Calculated properties

formula  symmetry  system  functional  result
Cu2CdSnTe2.5S1.5  I-42m  random alloy  DFT-HSE06  E_c(k) − E_VBM at zone-boundary k = (0.5, 0.5, 0) 0.99 eV
ZnxMg1−xGeAs2 (x = 0.375)  I-42d, No. 122  random-alloy phase  DFT-HSE06  E_c(k) − E_VBM at zone-boundary k = (0.5, 0.5, 0) 1.60 eV
CuAlxSc1−xO2 (x = 0.9)  R-3m, No. 166  random-alloy phase  DFT-HSE06  E_c(k) − E_VBM at zone-boundary k = (0.5, 0, 0.5) 3.67 eV; energy gap E_g from the VBM to the CB valley at k ≈ (0.46, 0, 1.02) 3.79 eV
RuSi1−xGex (x = 0.5)  P213, No. 198  random-alloy phase  DFT-HSE06  energy gap E_g from the VBM to the CB valley at k ≈ (0.3, 0.22, 0) 0.68 eV; energy gap E_g from the VBM to the CB valley at k ≈ (0.33, 0.1, 0) 0.69 eV